Crystal	Symmetry	Functional	Result
NbRhTe<sub>4</sub>	Pmn2<sub>1</sub>, orthorhombic	r²SCAN+rVV10	nearest-neighbour bond length d(Rh–Te) 2.64 Å; nearest-neighbour bond length d(Nb–Te) 2.65 Å
As<sub>3</sub>Ca<sub>3</sub>Rh<sub>2</sub>	Cmcm, orthorhombic	r²SCAN	nearest-neighbour bond length d(Rh–As) 2.45 Å; nearest-neighbour bond length d(Ca–As) 3.00 Å
PdS<sub>3</sub>Y<sub>4</sub>	Cmmm, orthorhombic	r²SCAN	nearest-neighbour bond length d(Y–Pd) 2.79 Å; nearest-neighbour bond length d(Y–S) 2.79 Å
C6H8Cl3NO	P21/c	r²SCAN+rVV10	nearest-neighbour bond length d(H–O) 0.98 Å; nearest-neighbour bond length d(H–N) 1.04 Å; nearest-neighbour bond length d(C–H) 1.08 Å; nearest-neighbour spacing d(C–C) 1.39 Å; nearest-neighbour bond length d(C–Cl) 1.73 Å; nearest-neighbour bond length d(H–Cl) 2.05 Å
Fe<sub>2</sub>O<sub>5</sub>Sr<sub>2</sub>	Fmmm, orthorhombic	r²SCAN+U	nearest-neighbour bond length d(Fe–O) 1.87 Å; nearest-neighbour bond length d(Sr–O) 2.39 Å
C<sub>12</sub>H<sub>6</sub>N<sub>2</sub>O<sub>9</sub>Re<sub>2</sub>	P-1, triclinic	r²SCAN+rVV10	nearest-neighbour bond length d(N–H) 1.01 Å; nearest-neighbour bond length d(C–H) 1.09 Å; nearest-neighbour bond length d(C–O) 1.14 Å; nearest-neighbour bond length d(C–N) 1.33 Å; nearest-neighbour bond length d(Re–C) 1.90 Å
GePuSr	P4/nmm, tetragonal	r²SCAN	nearest-neighbour bond length d(Pu–Ge) 3.07 Å; nearest-neighbour bond length d(Sr–Ge) 3.29 Å
C<sub>10</sub>H<sub>10</sub>N<sub>2</sub>O<sub>6</sub>	P2<sub>1</sub>/c, monoclinic	r²SCAN+rVV10	nearest-neighbour bond length d(H–O) 1.01 Å; nearest-neighbour bond length d(H–N) 1.03 Å; nearest-neighbour bond length d(C–H) 1.08 Å; nearest-neighbour bond length d(C–O) 1.23 Å
BaSe<sub>4</sub>Y<sub>2</sub>	Pnma, orthorhombic	r²SCAN+rVV10	nearest-neighbour bond length d(Y–Se) 2.82 Å; nearest-neighbour bond length d(Ba–Se) 3.30 Å
Cl<sub>2</sub>Yb	Pbca, orthorhombic	r²SCAN	nearest-neighbour bond length d(Yb–Cl) 2.74 Å
Ce<sub>4</sub>O<sub>10</sub>Pa	I4/mmm, tetragonal	r²SCAN	nearest-neighbour bond length d(Ce–O) 2.31 Å; nearest-neighbour bond length d(Pa–O) 2.31 Å
BaCe<sub>2</sub>CoN<sub>4</sub>	Cmcm, orthorhombic	r²SCAN	nearest-neighbour bond length d(Co–N) 1.95 Å; nearest-neighbour bond length d(Ce–N) 2.36 Å; nearest-neighbour bond length d(Ba–N) 2.88 Å
EuO<sub>6</sub>Ra<sub>2</sub>Te	Fm-3m, cubic	r²SCAN	nearest-neighbour bond length d(Te–O) 1.96 Å; nearest-neighbour bond length d(Eu–O) 2.38 Å; nearest-neighbour bond length d(Ra–O) 3.08 Å
Y3GeO7	C2221	r²SCAN	nearest-neighbour bond length d(Ge–O) 1.87 Å; nearest-neighbour bond length d(Y–O) 2.18 Å
RhPdZn4	C2/m	r²SCAN	nearest-neighbour bond length d(Rh–Zn) 2.63 Å; nearest-neighbour bond length d(Pd–Zn) 2.66 Å
C<sub>19</sub>H<sub>13</sub>ClO<sub>2</sub>	P2<sub>1</sub>, monoclinic	r²SCAN+rVV10	nearest-neighbour bond length d(C–H) 1.08 Å; nearest-neighbour bond length d(C–O) 1.22 Å; nearest-neighbour spacing d(C–C) 1.37 Å; nearest-neighbour bond length d(C–Cl) 1.74 Å
C<sub>26</sub>H<sub>24</sub>Cl<sub>2</sub>N<sub>8</sub>NiO<sub>10</sub>S<sub>2</sub>	P-1, triclinic	r²SCAN+rVV10	nearest-neighbour bond length d(O–H) 0.98 Å; nearest-neighbour bond length d(C–H) 1.08 Å; nearest-neighbour bond length d(C–N) 1.31 Å; nearest-neighbour bond length d(O–Cl) 1.44 Å; nearest-neighbour bond length d(C–S) 1.71 Å; nearest-neighbour bond length d(Ni–O) 2.06 Å
IrAuIn4	P4/mmm	r²SCAN	nearest-neighbour bond length d(Ir–In) 2.75 Å; nearest-neighbour bond length d(Au–In) 2.84 Å
YFe2Ga2B	P4/mmm	r²SCAN	nearest-neighbour bond length d(Fe–B) 2.00 Å; nearest-neighbour bond length d(Fe–Ga) 2.49 Å; nearest-neighbour bond length d(Y–B) 2.73 Å
NiPdTe<sub>6</sub>	R-3, rhombohedral	r²SCAN+rVV10	nearest-neighbour bond length d(Ni–Te) 2.58 Å; nearest-neighbour bond length d(Pd–Te) 2.71 Å
GaMgS<sub>4</sub>Y	Imma, orthorhombic	r²SCAN	nearest-neighbour bond length d(Ga–S) 2.31 Å; nearest-neighbour bond length d(Mg–S) 2.62 Å; nearest-neighbour bond length d(Y–S) 2.70 Å
CCoNi2Sc	#123	r²SCAN	nearest-neighbour bond length d(Co–C) 1.91 Å; nearest-neighbour bond length d(Ni–C) 1.93 Å; nearest-neighbour bond length d(Sc–Ni) 2.71 Å
K3Ag2NpCl9	P-3m1	r²SCAN+U	nearest-neighbour bond length d(Ag–Cl) 2.62 Å; nearest-neighbour bond length d(Np–Cl) 2.62 Å; nearest-neighbour bond length d(K–Cl) 3.14 Å
CsRbMn2Cl6	P63/mmc	r²SCAN+U+rVV10	nearest-neighbour bond length d(Mn–Cl) 2.50 Å; nearest-neighbour bond length d(Rb–Cl) 3.54 Å; nearest-neighbour bond length d(Cs–Cl) 3.59 Å
RbAmTe2	P63/mmc	r²SCAN+rVV10	nearest-neighbour bond length d(Am–Te) 3.16 Å; nearest-neighbour bond length d(Rb–Te) 3.65 Å
AgMg<sub>4</sub>Zn<sub>3</sub>	R-3m, rhombohedral	r²SCAN	nearest-neighbour bond length d(Mg–Zn) 2.82 Å; nearest-neighbour bond length d(Mg–Ag) 2.84 Å
AsAu<sub>2</sub>BiK<sub>4</sub>	Amm2, orthorhombic	r²SCAN+rVV10	nearest-neighbour bond length d(Au–As) 2.50 Å; nearest-neighbour bond length d(Au–Bi) 2.74 Å; nearest-neighbour spacing d(K–K) 3.36 Å; nearest-neighbour bond length d(K–As) 3.41 Å
Na2Pd3Pb2	R-3m	r²SCAN	nearest-neighbour bond length d(Pd–Pb) 2.74 Å; nearest-neighbour spacing d(Pd–Pd) 2.97 Å; nearest-neighbour bond length d(Na–Pd) 3.05 Å
RbTe<sub>2</sub>Y	P6<sub>3</sub>/mmc, hexagonal	r²SCAN+rVV10	nearest-neighbour bond length d(Y–Te) 3.10 Å; nearest-neighbour bond length d(Rb–Te) 3.61 Å
IrRh<sub>6</sub>V<sub>2</sub>	C2/m, monoclinic	r²SCAN	nearest-neighbour bond length d(V–Rh) 2.58 Å; nearest-neighbour spacing d(Rh–Rh) 2.60 Å; nearest-neighbour bond length d(V–Ir) 2.64 Å
AsPd<sub>2</sub>SbSr	I4/mmm, tetragonal	r²SCAN	nearest-neighbour bond length d(Pd–As) 2.53 Å; nearest-neighbour bond length d(Pd–Sb) 2.66 Å; nearest-neighbour bond length d(Sr–As) 3.41 Å
FeRh<sub>2</sub>Se<sub>4</sub>	Cm, monoclinic	r²SCAN	nearest-neighbour bond length d(Fe–Se) 2.42 Å; nearest-neighbour bond length d(Rh–Se) 2.45 Å